Simulation summary

According to DFT-PBE, AlGaN2 in P3m1 has a conventional cell volume of 44.87 Å³ and a number of formula units Z of 1.
According to DFT-r2SCAN, huttonite (ThSiO4) has a unit cell volume of 298.6 Å³, a number of atoms in the cell of 24 and a volume per atom of 12.44 Å³.